Simulation summary

- Ca2IrO4 (space group Pbca): DFT (r2SCAN) Vzz at the Ca nucleus -2.96 ×10²¹ V/m², asymmetry parameter η of the Ca EFG tensor 0.68, magnitude of the Ca quadrupole coupling constant 2.92 MHz, highest ν_NQR(Ca) 0.595 MHz
- Sc₂CF₂ (space group #164), Hᵢ defect, in the growth regime where the defect forms most readily: r2SCAN+rVV10 with HSE06 band edges (remark: further charges may be stable) formation energy at the VBM for charge state -1 3.01 eV
- Co₂WMnTi₈ (space group #12), shear strain of +4.5% between the [100] and [010] directions: vdW-DF-cx N(E) within ~0.4 eV of EF 1.353 states/eV per atom
- SnZnAs₂ (space group #160), electron transport: HSE06 with spin–orbit coupling highest power factor normalised by the relaxation time at 300 K 8.4 ×10¹⁰ W/(m K² s), highest power factor normalised by the relaxation time at 600 K 26 ×10¹⁰ W/(m K² s), highest power factor normalised by the relaxation time at 900 K 49 ×10¹⁰ W/(m K² s)
- In₃Au₂PtScY₂ (space group #38): DFT (r2SCAN) shortest Pt–In distance 2.74 Å, shortest Au–In distance 2.83 Å, shortest Sc–Au distance 2.98 Å, shortest Y–Au distance 3.05 Å
- PdIrLa₂As₂O₂ (102) (space group #115), outermost layer PdO, subsurface As and, on the other side, outermost layer IrO, subsurface As: DFT (r2SCAN) avg. surface energy γs 0.70 J/m², mean tensile surface stress τ (in-plane average) 1.0 N/m
- Ag₂Mg₅Sr (space group #71): DFT (r2SCAN) 44 component of the elastic stiffness tensor in Voigt notation 13.0 GPa, 55 component of the elastic stiffness tensor in Voigt notation 27.6 GPa, 66 component of the elastic stiffness tensor in Voigt notation 29.1 GPa
- Fe3Ni4 (space group Immm): DFT (r2SCAN) frequency-pressure slope of the highest phonon mode 3.1 cm-1/GPa, mode gamma of the highest-energy phonon 2.11, minimum of −∂ln ωi/∂ln V over modes with ωi ≥ 50 cm-1 1.0, bulk modulus B 196 GPa